DFT results

Formula & Space group & Method & Result \\
\hline
Cs2LiMoF6 & Fm-3m & CHGNet 0.3.0+D3(BJ) (machine-learned potential) & unit cell volume 669.4 Å³; number of atoms in the cell 40 \\
PtPdSr$_{2}$H$_{8}$ & C2/m & optB88-vdW & unit cell volume (Z = 2) 297.7 Å³ \\
B$_{2}$O$_{3}$ & Cmcm & r²SCAN+rVV10 & unit cell volume (Z = 4) 189.8 Å³ \\
Hf4Fe3Ni & Pmmm & r²SCAN & cell volume 125.2 Å³; number of atoms in the cell 8 \\
AlMoB$_{4}$ & P6/mmm & r²SCAN & unit cell volume 51.48 Å³; number of atoms in the cell 6; volume per atom 8.580 Å³ \\
SnInGeAs & Pmn2$_{1}$ & r²SCAN+rVV10 & unit cell volume 226.7 Å³; number of atoms in the cell 8; volume per atom 28.34 Å³ \\
In$_{2}$SrBa$_{2}$AsP$_{3}$ & Cm & SOGGA & cell volume 489.8 Å³; number of atoms in the cell 18; volume per atom 27.21 Å³ \\
Sn$_{2}$HfS$_{4}$Se$_{2}$ & Cm & r²SCAN+D3(BJ) & unit cell volume 434.3 Å³; number of atoms in the cell 18; volume per atom 24.13 Å³ \\
NiAs-type PtSb & - & HISS+SOC & unit cell volume 81.05 Å³; number of atoms in the cell 4 \\
Mn$_{2}$Dy$_{3}$Be$_{7}$ & R-3m & GGA-PBE & unit-cell volume (hexagonal axes, 36 atoms) 504.4 Å³ \\
Cd$_{3}$MgSe$_{4}$ & P-43m & DFT-LDA & cell volume V 213.8 Å³; number of formula units Z 1; volume per atom 26.72 Å³ \\
Ga$_{2}$CuPSe$_{2}$ & I-4m2 & GGA-PBEsol & cell volume V (12 atoms) 252.1 Å³; volume per atom 21.01 Å³ \\